r²SCAN+rVV10 run on Sb2SiS6 (space group C2/c) finished: cell volume V = 1843 Å³, number of formula units Z = 8
r²SCAN run on TmSbO4 (space group P-1) finished: unit cell volume (24 atoms) = 291.1 Å³